At the Boltzmann transport at a constant relaxation time (r2SCAN's bands fitted to HSE06's, with spin-orbit coupling) level, rhombohedral Sc2CO [R-3m, rhombohedral] (temperature: 300, bands: hse06, doping: 19) shows a Seebeck coefficient at 300 K and a hole concentration of 10¹⁹ cm⁻³ in the constant relaxation time approximation of 311 μV K⁻¹, a hole conductivity effective mass at 300 K and a carrier concentration of 10¹⁹ cm⁻³ of 0.68 mₑ, a Nv*K* (p-type, 10¹⁹ cm⁻³, 300 K) of 2.1, a peak thermoelectric power factor (PF) for holes at 300 K with a constant relaxation time of 10 fs of 7.4 μW/(cm K²), a p-type PF_max (best axis, 300 K, τ = 10 fs) of 8.1 μW/(cm K²) and a thermoelectric power factor (PF) anisotropy ratio, best/worst axis, with hole doping optimised for the best axis (T = 300 K) of 1.4.